Computed values

1. SbO5As [P212121], tungsten replacing antimony: r²SCAN with HSE06 band edges (remark: further charges may be stable) 0–0 transition energy for hole capture starting from charge state 0 3.00 eV, structural relaxation energy after a defect of charge 0 captures a hole 0.80 eV, average phonon energy for hole capture in charge state 0 92 meV, lower limit on the Huang–Rhys factor for hole capture by a center of charge 0 8.6, classical nonradiative hole-trapping barrier (defect charge 0 before capture) 1.53 eV, free-to-bound emission peak (radiative hole capture, initial q = 0) 2.21 eV
2. monoclinic ZrO2, copper replacing zirconium: r²SCAN with HSE06 band edges zero-phonon line for electron capture in charge state -1 3.31 eV, d_FC (electron capture, initial charge state -1) 0.96 eV, average vibrational quantum for electron capture by a centre of charge -1 51 meV, classical CC-diagram barrier to nonradiative electron trapping by a defect of charge -1 1.44 eV, PL peak position for radiative electron capture by the -1 charge state 2.35 eV, full width at half maximum of the emission band at 300 K for electron capture at charge -1 0.60 eV
3. spinel ZnGa2O4 [Fd-3m], Zn vacancy: r²SCAN with HSE06 band edges zero-phonon line for electron capture in charge state -1 2.45 eV, d_FC (electron capture, initial charge state -1) 1.06 eV, average vibrational quantum for electron capture by a centre of charge -1 61 meV, lower bound on the Huang–Rhys factor S for electron capture in charge state -1 17.4, classical CC-diagram barrier to nonradiative electron trapping by a defect of charge -1 0.46 eV, PL peak position for radiative electron capture by the -1 charge state 1.39 eV
4. zirconium sulfide (ZrS2) [P63mc], vanadium replacing zirconium: r²SCAN+rVV10 with HSE06 band edges zero-phonon line for electron capture in charge state 0 0.96 eV, d_FC (electron capture, initial charge state 0) 0.49 eV, average vibrational quantum for electron capture by a centre of charge 0 33 meV, lower bound on the Huang–Rhys factor S for electron capture in charge state 0 15.0, classical CC-diagram barrier to nonradiative electron trapping by a defect of charge 0 0.11 eV, PL peak position for radiative electron capture by the 0 charge state 0.47 eV
5. strontium aluminum oxide (SrAl4O7) [C2/c], titanium replacing aluminum, at (0.17, 0.09, 0.79), Wyckoff 8f: r²SCAN with HSE06 band edges 0–0 transition energy for hole capture starting from charge state 0 4.18 eV, structural relaxation energy after a defect of charge 0 captures a hole 1.55 eV, average phonon energy for hole capture in charge state 0 79 meV, lower limit on the Huang–Rhys factor for hole capture by a center of charge 0 19.5, free-to-bound emission peak (radiative hole capture, initial q = 0) 2.63 eV
6. yttrium scandium oxide (Y3ScO6) [Ia-3], scandium interstitial: r²SCAN with HSE06 band edges 0–0 transition energy for hole capture starting from charge state +2 3.72 eV, structural relaxation energy after a defect of charge +2 captures a hole 0.89 eV, average phonon energy for hole capture in charge state +2 59 meV, lower limit on the Huang–Rhys factor for hole capture by a center of charge +2 15.1, classical nonradiative hole-trapping barrier (defect charge +2 before capture) 2.23 eV, free-to-bound emission peak (radiative hole capture, initial q = +2) 2.82 eV
7. Sr2CN2Cl2 [C2/m], cobalt replacing strontium: r²SCAN with HSE06 band edges (remark: further charges may be stable) 0–0 transition energy for hole capture starting from charge state -1 3.23 eV, structural relaxation energy after a defect of charge -1 captures a hole 0.76 eV, average phonon energy for hole capture in charge state -1 88 meV, classical nonradiative hole-trapping barrier (defect charge -1 before capture) 2.02 eV, free-to-bound emission peak (radiative hole capture, initial q = -1) 2.47 eV, emission FWHM at 300 K for hole capture in charge state -1 0.63 eV
8. Ca2ZrO4 [Pbam], interstitial Ca: r²SCAN with HSE06 band edges (remark: further charges may be stable) 0–0 transition energy for hole capture starting from charge state +1 4.60 eV, structural relaxation energy after a defect of charge +1 captures a hole 0.89 eV, average phonon energy for hole capture in charge state +1 64 meV, lower limit on the Huang–Rhys factor for hole capture by a center of charge +1 13.9, free-to-bound emission peak (radiative hole capture, initial q = +1) 3.71 eV